Calculated properties

1. In4STe5 (space group C2/m): HSE (remark: doubtful: this method may have relaxed the cell to another structure than the given one) volume of the unit cell (20 atoms) 631.4 Å³